Computed values

When SrNbO3 (space group Cmcm, no. 63) is calculated with r2SCAN, the elastic stiffness constant C11 is 414 GPa, the elastic stiffness constant C12 is 87.6 GPa, the elastic stiffness constant C13 is 50.2 GPa, the elastic stiffness constant C22 is 257 GPa, the elastic stiffness constant C23 is 105 GPa and the elastic stiffness constant C33 is 335 GPa.
When Na4BiH (space group C2/m, no. 12) is calculated with r²SCAN shifted to the HSE06 gap + SOC, the refractive index along the b axis at 589 nm is 2.86, the refractive index at 589 nm in a direction 40° from the a axis is 2.86 and the n (λ = 589 nm, E at 28° to c) is 2.89.
When Pd5Hf (space group Cmmm, no. 65) is calculated with LDA, the density of electronic states g(E) within roughly 0.2 eV on either side of the Fermi level is 0.457 states/eV per atom.
When SrZnSi (space group P-6m2, no. 187) is calculated with r2SCAN, the abs. cross section per particle volume (small sphere in water, 400–700 nm) is 15 μm²/μm³ and the abs. cross section per particle volume (small sphere in water, 700–1350 nm) is 3.2 μm²/μm³.
We ran r2SCAN on Ba2Sr3InGa5 (space group P-6m2, no. 187) and found that its electronic DOS at the Fermi energy is 0.67 per eV per atom.
We ran r2SCAN on ScZrAu2 (space group Pm) and found that its incompressibility is 127 GPa.
When Fe3S8 (space group R-3) is calculated with r2SCAN, the mean atoms-in-molecules (AIM) basin volume for Fe is 9.2 Å^3 and the mean atoms-in-molecules (AIM) basin volume for S is 17.2 Å^3.
We ran PBEsol on TiZrGe2As2 (space group P4mm) and found that its incompressibility is 123 GPa.
When Cu2SiTe3 (space group Pnma, no. 62) (temperature: 900, bands: hse06, carriers: holes, doping: 19) is calculated with r²SCAN's bands fitted to HSE06's (with spin-orbit coupling), the HSE06 band gap of the underlying bands, including spin–orbit coupling is 1.05 eV.
When KH3Cl4 (space group R-3c) is calculated with r2SCAN, the mean atoms-in-molecules (AIM) basin volume for K is 22.3 Å^3, the mean atoms-in-molecules (AIM) basin volume for H is 3.3 Å^3 and the mean atoms-in-molecules (AIM) basin volume for Cl is 34.5 Å^3.
When CuInS2 (101) covered by BeS (110) is calculated with r²SCAN+rVV10 with HSE06 band edges, the valence band offset Ev(BeS) − Ev(CuInS2) is -1.85 eV and the conduction band offset Ec(BeS) − Ec(CuInS2) is 1.04 eV.
When Ca3Cu2O4Cl2 (space group I4/mmm, no. 139) is calculated with r²SCAN+U, the mean atoms-in-molecules (AIM) basin volume for Ca is 12.0 Å^3, the mean atoms-in-molecules (AIM) basin volume for Cu is 10.0 Å^3, the mean atoms-in-molecules (AIM) basin volume for O is 12.2 Å^3 and the mean atoms-in-molecules (AIM) basin volume for Cl is 27.3 Å^3.